* YRu₂Si₂ (I4/mmm), partner: Mg(0001): a learned potential, on a structure that it relaxed and DFT didn't work of adhesion to Mg(0001) by a learned potential, on a structure that it relaxed and DFT didn't 2.16 J/m², wetting ratio with Mg(0001) by a learned potential, on a structure that it relaxed and DFT didn't 1.67